Computed values

compound & symmetry & system & method & result \\
\hline
AgSbAsO6 & C2/c & - & DFT (r2SCAN) & mean local plus induced spin moment per Ag atom 1 Bohr magnetons \\
chalcopyrite CuGaS2 & I-42d & - & DFT (r2SCAN) & average Cu vibrational frequency ωav 119 cm-1; average Ga vibrational frequency ωav 181 cm-1; average S vibrational frequency ωav 285 cm-1 \\
La6IrO12 & R-3 & - & r2SCAN and HSE06 & static relative permittivity 22.1 \\
C12H24MgO2 & P-1 & n-type conduction & r2SCAN with spin–orbit coupling & Seebeck coefficient (1e+18 cm⁻³ doping, 600 K) -728 uV/K; Seebeck coefficient (1e+19 cm⁻³ doping, 600 K) -530 uV/K; Seebeck coefficient (1e+20 cm⁻³ doping, 600 K) -332 uV/K; Seebeck coefficient (1e+21 cm⁻³ doping, 600 K) -134 uV/K \\